DFT results

| compound | space group | theory | remark | formation energy [eV per atom] | experiment |
|---|---|---|---|---|---|
| Ga2Al3N5 | R3m | GGA-PBEsol | - | -1.14 | - |
| BaPdPuSe3 | Cmcm, no. 63 | r2SCAN+rVV10 | - | -1.69 | - |
| RbSc2Br7 | Cmmm, no. 65 | GGA-PBEsol | - | -1.81 | - |
| Ti4PtSe10 | P-3m1, no. 164 | rev-vdW-DF2 | - | -0.99 | - |
| Co2Te3 | P-31c, no. 163 | r2SCAN+rVV10 | - | -0.14 | - |
| LiCuZrS3 | P21/m | r²SCAN | - | -1.32 | - |
| Rb4Sn3Cl10 | I4/mmm | r2SCAN+rVV10 | - | -1.70 | - |
| SrMg2Pb2 | I4/mmm, no. 139 | PET-MAD-S 1.6 (machine-learned potential) | - | -0.29 | - |
| Cs2LiAlCl6 | P-3m1, no. 164 | r2SCAN+rVV10 | - | -2.20 | - |
| tricopper nitride | Pm-3m, no. 221 | optB86b-vdW | - | 0.26 | formation enthalpy = 17.78 kcal/mol, or 0.1928 eV/atom (298 K) |
| Cr3NbHf2N6 | P3m1, no. 156 | LDA | doubtful: it includes the strain energy of another functional's geometry | -1.27 | - |
| LiMn3Cl8 | C2/m | r2SCAN+rVV10 | - | -1.65 | - |
| Pb2NbO2(SeO3)2Cl | P2_1, no. 4 | r2SCAN+D4 | - | -1.61 | - |
| HfMoSi | P-62m, no. 189 | r²SCAN | - | -0.66 | - |
| SrLuCuS2Se | Cmcm, no. 63 | GGA-PBEsol | - | -1.65 | - |
| Mg4Ni3Ga2O10 | C2, no. 5 | HSE | - | -2.13 | - |
| K2SrUSe4 | P2/m, no. 10 | r2SCAN+rVV10 | - | -1.79 | - |
| Rb4MgCl6 | R-3c, no. 167 | r2SCAN+rVV10 | - | -2.30 | - |
| ordered Cd0.6Zn0.4Se0.6Te0.4 | R3m, no. 160 | GGA-PBEsol | - | -0.33 | - |
| ErFeZn2 | R3m | r²SCAN | - | -0.24 | - |
| Sr2Al2Ge2P | C2/m, no. 12 | r²SCAN | - | -0.65 | - |
| SnPb3SSe2Te | Pmm2, no. 25 | HSE | - | -0.48 | - |
| Ca2Ag2In | P4/mbm, no. 127 | r²SCAN | - | -0.38 | - |
| ZrNbAlC | P6_3mc, no. 186 | HSE | doubtful: it includes the strain energy of another functional's geometry | -0.74 | - |
| ZrAl2Si | I4/mmm, no. 139 | r²SCAN | - | -0.47 | - |
| CuSc2Te2F4 | P4/mmm, no. 123 | r2SCAN+rVV10 | - | -2.56 | - |
| La6As2SbBiP2 | C2/m, no. 12 | MACE-MPA-0 (machine-learned potential) | - | -1.39 | - |
| ZrTi2Bi | P4_2/mmc, no. 131 | r2SCAN+rVV10 | - | -0.20 | - |
| C16H11Cl2NOS | P-1, no. 2 | r2SCAN+rVV10 | - | -0.06 | - |
| W2O3IBr3 | Cm | LDA | doubtful: it includes the strain energy of another functional's geometry | -1.64 | - |
| CaAs2P | P-1, no. 2 | r²SCAN | - | -0.70 | - |
| Sn8TeS7 | Cm | rev-vdW-DF2 | - | -0.54 | - |